Crystal, Space group, Method, Result
CoCu, Cmmm, GGA-PBEsol, volume of the unit cell 44.22 Å³; number of atoms in the cell 4; volume per atom 11.05 Å³
Mg3CuAl3Ge2, P-62m, r2SCAN+SOC, volume of the unit cell (Z = 1) 155.1 Å³
CrSb₃Se₆S₂, C2/m, r2SCAN+rVV10, volume of the unit cell (Z = 2) 592.1 Å³; volume per atom 24.67 Å³
Mn₂BiSbO₆, Cmcm, PBE+U, volume of the unit cell 642.0 Å³; number of formula units Z 4; volume per atom 16.05 Å³